LiPtGa₂ (Fm3̄m, cubic) by r²SCAN => lightness (L*) 75, a* coordinate in CIELAB color space 9, CIE 1976 b* coordinate 6, CIELAB chroma C* 11
Ag2InAl (Pmm2) by r²SCAN => lightness (L*) 90, a* coordinate in CIELAB color space 1, CIE 1976 b* coordinate 3, CIELAB chroma C* 3
RuSn (Pm-3m) by r²SCAN => lightness (L*) 78, a* coordinate in CIELAB color space -2, CIE 1976 b* coordinate 9, CIELAB chroma C* 9
Ho₄IrIn (F4̄3m, cubic) by r²SCAN => lightness (L*) 74, a* coordinate in CIELAB color space 0.00, CIE 1976 b* coordinate -7, CIELAB chroma C* 7
Mn₅Rh₃ (Cmmm, orthorhombic) by r²SCAN => lightness (L*) 82, a* coordinate in CIELAB color space 0.00, CIE 1976 b* coordinate 0.00, CIELAB chroma C* 0.00
NbPd₆Sb (P4/mmm, tetragonal) by r²SCAN => lightness (L*) 82, a* coordinate in CIELAB color space 0.00, CIE 1976 b* coordinate 3, CIELAB chroma C* 3
Sc₆CoRu (I4/mmm, tetragonal) by r²SCAN => lightness (L*) 73, a* coordinate in CIELAB color space 0.00, CIE 1976 b* coordinate 1, CIELAB chroma C* 1
Zr6FeSi2 (P-62m) by r²SCAN => lightness (L*) 78, a* coordinate in CIELAB color space 0.00, CIE 1976 b* coordinate 4, CIELAB chroma C* 4
La₃RhAg₂In₃ (P6̄2m, hexagonal) by r²SCAN => lightness (L*) 78, a* coordinate in CIELAB color space -1, CIE 1976 b* coordinate 4, CIELAB chroma C* 5
Co₄Al₅Si (C2/m, monoclinic) by r²SCAN => lightness (L*) 73, a* coordinate in CIELAB color space 1, CIE 1976 b* coordinate 19, CIELAB chroma C* 19
TiIr3Zn2 (Cmmm) by r²SCAN => lightness (L*) 76, a* coordinate in CIELAB color space 1, CIE 1976 b* coordinate -2, CIELAB chroma C* 2
Sc3Al5 (Cmcm) by r²SCAN => lightness (L*) 78, a* coordinate in CIELAB color space -1, CIE 1976 b* coordinate 4, CIELAB chroma C* 4
Mg3Rh4Ga (P4/mmm) by r²SCAN => lightness (L*) 77, a* coordinate in CIELAB color space 0.00, CIE 1976 b* coordinate 3, CIELAB chroma C* 3
Heusler Co₂VAl by r²SCAN => lightness (L*) 85, a* coordinate in CIELAB color space -5, CIE 1976 b* coordinate -1, CIELAB chroma C* 5
Zr4In2BN (P-3m1) by r²SCAN => lightness (L*) 77, a* coordinate in CIELAB color space 3, CIE 1976 b* coordinate 2, CIELAB chroma C* 4
CaBiAuSe₃ (P2₁/m, monoclinic) by r²SCAN+rVV10 => lightness (L*) 69, a* coordinate in CIELAB color space -1, CIE 1976 b* coordinate -5, CIELAB chroma C* 5
YbAgGe (P6̄2m, hexagonal) by r²SCAN => lightness (L*) 72, CIELAB chroma C* 2
BaNiIn₂ (Cmcm, orthorhombic) by r²SCAN => lightness (L*) 72, a* coordinate in CIELAB color space 1, CIE 1976 b* coordinate -3, CIELAB chroma C* 3
Mg₃Rh₄Sn (R3̄m, rhombohedral) by r²SCAN => lightness (L*) 78, a* coordinate in CIELAB color space 0.00, CIE 1976 b* coordinate 2, CIELAB chroma C* 2
BaAg2Ga (P63/mmc) by r²SCAN => lightness (L*) 85, a* coordinate in CIELAB color space -9, CIE 1976 b* coordinate 21, CIELAB chroma C* 23
Au₅InTe (P4/mmm, tetragonal) by r²SCAN => lightness (L*) 85, a* coordinate in CIELAB color space 1, CIE 1976 b* coordinate 6, CIELAB chroma C* 6
V₄InC₂S (P6̄m2, hexagonal) by r²SCAN => lightness (L*) 75, a* coordinate in CIELAB color space 2, CIE 1976 b* coordinate -1, CIELAB chroma C* 2
CaZrZn (I4/mmm, tetragonal) by r²SCAN => lightness (L*) 82, a* coordinate in CIELAB color space -4, CIE 1976 b* coordinate 10, CIELAB chroma C* 11
Sc2ZrSnC (P4/mmm) by r²SCAN => lightness (L*) 72, a* coordinate in CIELAB color space 3, CIE 1976 b* coordinate -1, CIELAB chroma C* 3
Y₂Ir₄Ge₃Si (P4̄m2, tetragonal) by r²SCAN => lightness (L*) 76, a* coordinate in CIELAB color space -1, CIE 1976 b* coordinate 6, CIELAB chroma C* 7
VCr₂Mn (I4/mmm, tetragonal) by r²SCAN => lightness (L*) 80, a* coordinate in CIELAB color space -2, CIE 1976 b* coordinate 4, CIELAB chroma C* 4
La₃Au₄Al₇ (C2/m, monoclinic) by r²SCAN => lightness (L*) 81, a* coordinate in CIELAB color space -1, CIE 1976 b* coordinate 3, CIELAB chroma C* 3
SrCu₆Al₆ (Immm, orthorhombic) by r²SCAN => lightness (L*) 81, a* coordinate in CIELAB color space 0.00, CIE 1976 b* coordinate 0.00, CIELAB chroma C* 1
Y₂Ru₅Ga₉ (I4/mmm, tetragonal) by r²SCAN => lightness (L*) 76, a* coordinate in CIELAB color space 0.00, CIE 1976 b* coordinate 5, CIELAB chroma C* 5
ZrTa₂Al (P4mm, tetragonal) by r²SCAN => lightness (L*) 79, a* coordinate in CIELAB color space 1, CIE 1976 b* coordinate -4, CIELAB chroma C* 4
Ni₂TiGe (Fm3̄m, cubic) by r²SCAN => lightness (L*) 74, a* coordinate in CIELAB color space 3, CIE 1976 b* coordinate -4, CIELAB chroma C* 5
CaAg₂AlS₄ (I4̄2m, tetragonal) by r²SCAN => lightness (L*) 50, a* coordinate in CIELAB color space -4, CIE 1976 b* coordinate -5, CIELAB chroma C* 6